Calculated properties

crystal & space group & case & experiment & functional & remark & magnetization M [Bohr magnetons per atom] \\
\hline
FeMnLaSi$_2$ & I$\bar{4}$m2 & - & - & r2SCAN meta-GGA & - & 0.0 \\
ordered Ga$_{0.5}$Al$_{0.5}$Sb & P$\bar{4}$m2 & - & - & HSE06 hybrid DFT & - & 0.0 \\
SnMg$_5$Sb$_2$ & R$\bar{3}$m & - & - & r²SCAN+rVV10 & - & 0.0 \\
uranyl metaborate (UB$_2$O$_6$) & C2/c & - & - & DFT (PBEsol) & - & 0.0 \\
Fe$_2$Mn$_5$Cd$_2$S$_{10}$ & P1 & - & - & r²SCAN+rVV10 & - & 0.8 \\
cesium tetraiodoaluminate (CsAlI$_4$) & P6$_2$22 & - & - & DFT (PBE) & - & 0.0 \\
RhLaSbO$_6$ & P312 & - & - & r2SCAN meta-GGA & - & 0.1 \\
calcium (Ca) & Pm$\bar{3}$n & - & - & r2SCAN meta-GGA & - & 0.0 \\
Ir$_3$ThLa$_2$C$_3$ & Pmmm & - & - & r2SCAN meta-GGA & - & 0.0 \\
CuLuP$_2$Se$_6$ & P2$_1$ & - & - & r²SCAN+rVV10 & - & 0.0 \\
Se$_5$S & C2/c & - & - & rev-vdW-DF2 & - & 0.0 \\
CoRuGeSi(100) surface & P2$_1$ & 9.3 Å film & - & DFT (PBE) & - & 0.0 \\
ReMnSr$_2$O$_6$ double perovskite & - & - & saturation moment per atom = 0.28 μB (double perovskite, 4.2 K, at 5 T) & r²SCAN+U & - & 0.4 \\
AlBeRh & P$\bar{6}$2m & - & - & r2SCAN meta-GGA & - & 0.0 \\
Mg$_4$BaGeSb$_2$ & R3m & - & - & HSEsol & - & 0.0 \\
anhydrite II (calcium sulfate) & - & - & - & DFT (PBEsol) & - & 0.0 \\
Cs$_3$HS$_2$O$_8$ & C2/m & - & - & r2SCAN meta-GGA & - & 0.0 \\
OsTa$_2$ & I4/mcm & - & - & r2SCAN meta-GGA & - & 0.0 \\
Ni$_2$MgSb & Fm$\bar{3}$m & - & - & r2SCAN meta-GGA & - & 0.0 \\
AuLuCaLi & F$\bar{4}$3m & - & - & r2SCAN meta-GGA & - & 0.0 \\
ordered InSb$_{0.5}$As$_{0.5}$ & Pmc2$_1$ & - & - & HSE06+D3 & - & 0.0 \\
MoInSi2 & P4/mmm & - & - & r²SCAN+rVV10 & - & 0.0 \\
HfSnO3 & R3m & - & - & r2SCAN meta-GGA & - & 0.0 \\
Tl$_2$TiB$_2$O$_6$ & R$\bar{3}$ & - & - & r²SCAN+rVV10 & - & 0.0 \\
Na5LiAs2 & Pmmn & - & - & DFT (PBE) & - & 0.0 \\
NbON & P3m1 & - & - & r²SCAN+rVV10 & - & 0.0 \\
TiCl3 & P-1 & - & - & r²SCAN+U & the magnetic order is undecided & 0.0 \\
Ca$_3$Li$_2$ & I4/mmm & - & - & r2SCAN meta-GGA & - & 0.0 \\
boron oxyfluoride (BOF) & Pca2$_1$ & - & - & r2SCAN meta-GGA & - & 0.0 \\
MoNiF$_6$ & R$\bar{3}$ & - & - & DFT (PBE) & - & 0.0 \\
Co$_7$Ta$_6$ & R$\bar{3}$m & - & - & DFT (PBE) & - & 0.0 \\
zinc hydroxyfluoride (Zn(OH)F) & Pmn2$_1$ & - & - & r2SCAN meta-GGA & - & 0.0 \\